Computed values

With r2SCAN+rVV10 with HSE06 band edges, we obtain for Bi (0001) on polar orthorhombic hafnia-structured ZrO2 (110) a Schottky barrier height for electrons of 2.42 eV.
Calculations on tetragonal ZnF2 (110) contacted by fcc Al (111), fit 4 with r2SCAN+rVV10 with HSE06 band edges (remark: this method failed a lab check: a barrier's change between two metals on one substrate) yield a Schottky barrier height for electrons of 0.851 eV and a Schottky barrier height for holes of 5.30 eV.